Formula  Symmetry  Theory  Highest LO frequency of the IR-active modes [cm^-1]
copper mercury iodide (Cu2HgI4)  P-42m  r2SCAN and r2SCAN+rVV10  144
Nb2Rh2InSb  I-42d  r2SCAN  261
AgAs3O8  C2/m  r2SCAN  970
LiLa4CuO8 (lithium lanthanum copper oxide)  Cmmm  r2SCAN  733
MnAlO3 (manganese aluminum oxide)  P-1  r2SCAN+U and HSE06  834
Ba2ScAlS5 (barium scandium aluminum sulfide)  Cmc2_1  r2SCAN and r2SCAN+rVV10  509
Lu3Ga5O12  Ia-3d  r2SCAN  726
AgNiCrF6  P-31c  r2SCAN+U and HSE06  592
Er2CuGe4O12  P-1  r2SCAN and HSE06  910
arsenic dioxide (AsO2)  Pnma  r2SCAN and r2SCAN+rVV10  967
ZrPN3  C2/c  r2SCAN  1150
Sr4Mn3O10 (strontium manganese oxide)  Cmce  r2SCAN+U and HSE06  848
Sr2MnWO6 (strontium manganese tungsten oxide)  P2_1/c  r2SCAN+U and HSE06  741
huntite-type holmium aluminum borate  -  r2SCAN  1468
CrSrSeO6  C2  r2SCAN and HSE06  769
Ba5Ga4Se10 (barium gallium selenide)  Fmm2  r2SCAN and r2SCAN+rVV10  317
Ba2YAlS5 (barium yttrium aluminum sulfide)  Cmc2_1  r2SCAN and r2SCAN+rVV10  507
ZrSnF6  P2/c  r2SCAN and r2SCAN+rVV10  590
Na3SbO3  I-43m  r2SCAN  663
Bi4SnSe7 (bismuth tin selenide)  P-3m1  r2SCAN and r2SCAN+rVV10  179
thorium tellurite (Th(TeO3)2)  P2_1/c  r2SCAN  802
ZnGaAlTe2Se2  P1  r2SCAN and r2SCAN+rVV10  371
ordered Hg0.5Zn0.5Te  Pmc2_1  r2SCAN and r2SCAN+rVV10  192
AgCuGa2Se4 (silver copper gallium selenide)  I-4  r2SCAN  264
NiCs2P2S6  P2_1/c  r2SCAN+rVV10 and HSE06  653
chalcopyrite magnesium silicon nitride  -  r2SCAN  1014
MgMnO2 (magnesium manganese oxide)  R-3m  r2SCAN+U and HSE06  652
ScGaTe3  Pnma  r2SCAN and r2SCAN+rVV10  266
SnFeZnLaO6  Pc  r2SCAN+U and HSE06  763
Cu2ZnO3 (copper zinc oxide)  Pmmn  r2SCAN and HSE06  648
barium cerate (BaCeO3)  Imma  r2SCAN  598
Hf2Y2O5Se2  I4/mmm  r2SCAN  956